Computed values

compound, space group, system, observed, method, remark, magnetic moment [μB per atom]
Ti₃Pd₄Sb₄, "Pm, monoclinic", -, -, r2SCAN, -, 0.00
Fe₄CoIr₇, "P3̄m1, trigonal", -, -, r2SCAN, -, 0.00
AgCuBrCl₂, "P1̄, triclinic", -, -, r2SCAN+rVV10, -, 0.00
CuCo, "Pmma, orthorhombic", -, -, HSE06, -, 1.07
Ag₂CoAlF₇, "P1̄, triclinic", -, -, r2SCAN+U, -, 0.00
HfZr₃Mn₄Fe₁₆, "P4̄3m, cubic", -, -, r2SCAN, -, 1.99
Mg2TiFeRh4, P4/mmm, -, -, r2SCAN, -, 0.53
copper(II) iodate (Cu(IO₃)₂), "P2₁, monoclinic", -, -, r2SCAN+U, -, 0.00
CoBr2, P-3m1, -, -, HSE06, in its own antiferromagnetic order, 0.00
ScPtCo₂, "P4/mmm, tetragonal", at 10 GPa, -, r2SCAN, -, 0.69
ZnNi₂F₆, "P4₂/mnm, tetragonal", -, -, r2SCAN+U, -, 0.00
Zn₂PI, "Pna2₁, orthorhombic", -, -, r2SCAN+rVV10, -, 0.00
ordered Ge₀.₁₂₅Si₀.₈₇₅, "P4̄3m, cubic", -, -, HSE06, -, 0.00
beryllium orthovanadate (Be₃V₂O₈), "C2, monoclinic", -, -, r2SCAN, -, 0.00
BaSr₇CoFe₇O₂₄, "R3m, rhombohedral", -, -, r2SCAN+U, -, 0.78
RbAgNiCl₆, "P312, trigonal", -, -, r2SCAN+U+rVV10, -, 0.00
Si₃B₄, "P2/m, monoclinic", -, -, r2SCAN, -, 0.00
Pr₂Zr₂O₅S₂, "I4/mmm, tetragonal", -, -, HSE06, -, 0.36
La₂Zr₃Ru₂SnTe, "P4/nmm, tetragonal", -, -, r2SCAN, the magnetic order is undecided, 0.00
Sb₂SiO₅, "Cmc2₁, orthorhombic", -, -, HSE06, -, 0.00
Ti₆IrPd₅, "Immm, orthorhombic", -, -, r2SCAN, -, 0.00
UIr₂Ge₂, "I4/mmm, tetragonal", "+3% biaxial strain in the (001) plane, other dimensions held", -, v2-sregTM, not the ground state, 0.53
Pd₂MnSn, "P4/mmm, tetragonal", -, "Pd2MnSn (L21, Fm-3m): saturation moment per atom 1.06 μB (spontaneous magnetisation at 4.2 or 5 K)", r2SCAN, -, 0.00
D03 triiron aluminide, -, -, saturation moment per atom 1.3 μB, r2SCAN, -, 1.87
ordered Cd₀.₂Zn₀.₈Se, "I4̄, tetragonal", -, -, r2SCAN, -, 0.00
ordered Hg₀.₇₅Zn₀.₂₅S, "I4̄2m, tetragonal", -, -, r2SCAN+rVV10, -, 0.00
Co2RhGa3, P4/mmm, -, -, r2SCAN, -, 0.00
HfCo8, I4/mmm, -, -, r2SCAN, -, 1.40
HgCo(SCN)4, I-4, -, -, r2SCAN, -, 0.21
MnRhZn₆, "Fm3̄m, cubic", -, -, MS-B86bl, -, 0.37
NaTcBr₅, "C2/c, monoclinic", -, -, r2SCAN+rVV10, -, 0.00
Ti₃Co₂Cu₂Al, "Pmm2, orthorhombic", -, -, BLYP, -, 0.06